Calculated properties

Formula  Symmetry  Method  Remark  Net magnetic moment [μB per formula unit]
cubic Cr₂FeGa  F4̄3m, cubic  BLYP  doubtful; another spin order may be lower  0.97